DFT results

Formula; Space group; System; Functional; Calculated band-gap bowing [eV]
Cu2HgGe0.467Sn0.533S4; I-42m; random alloy; HSE06; 0.04
CdSi0.375Ge0.625As2; I-42d; random alloy; HSE06; 0.13
Cd0.875Mg0.125GeAs2; I-42d; random alloy; HSE06; 0.04